DFT results

Task: estimate the HSE06 result for Cs3RbRhO4 in Cm.
Answer: net magnetic moment 0.33 μB/atom

Q: What does r2SCAN+rVV10 give for monoclinic US2Cl2 in #12?
A: The electrons per atom (filled shells, U 6d) is 2.2, the electrons per atom (filled shells, U 5f) is 2.9, the band centre from the valence band top (filled shells, U 5f) is -0.61 eV, the electrons per atom (filled shells, S 3p) is 4.1, the band centre from the valence band top (filled shells, S 3p) is -3.12 eV and the electrons per atom (filled shells, Cl 3p) is 5.3.

Task: estimate the r²SCAN result for the Y5Si3/Si(111) metal-semiconductor junction, with As segregated at the interface.
Answer: interface energy -0.21 J/m²

Q: What does r²SCAN give for YBiV2O8 in I-4m2 (remark: signs depend on the cell's orientation)?
A: The Pockels coefficient (r13) is 4.83 pm/V and the Pockels coefficient (r51) is 0.82 pm/V.